DFT results

[DFT-r2SCAN] ScAgSn in P63mc, No. 186: nearest-neighbour bond length d(Ag–Sn) = 2.74 Å, nearest-neighbour bond length d(Sc–Ag) = 2.93 Å
[DFT-r2SCAN] Hg2PdF8 in C2/m, No. 12: nearest-neighbour bond length d(Pd–F) = 1.91 Å, nearest-neighbour bond length d(Hg–F) = 2.23 Å
[DFT-r2SCAN] Zn5In2S8 in I-4m2, No. 119: nearest-neighbour bond length d(Zn–S) = 2.30 Å, nearest-neighbour bond length d(In–S) = 2.44 Å
[DFT-r2SCAN] RhAu5 in Amm2, No. 38: nearest-neighbour bond length d(Rh–Au) = 2.80 Å, dNN(Au–Au) = 2.82 Å